Within DFT (PBEsol), Ir4Mn in C2/m (at 4 GPa) is found to have a longest Mn–neighbour distance in the first coordination sphere of 2.681 Å and a relative volume change of -1.173 %.